Simulation summary

Task: estimate the HSE06 result for ScMoO4 [Pbcn].
Answer: free path beyond which half of the heat is carried at 300 K by the Boltzmann equation in HSE06 26.8 nm, share of the heat-carrying phonons' scattering that is by four-phonon collisions at 300 K by the Boltzmann equation in HSE06 3.1 % and rise in the lattice thermal conductivity in HSE06 at 300 K with one isotope of each element 1.19 %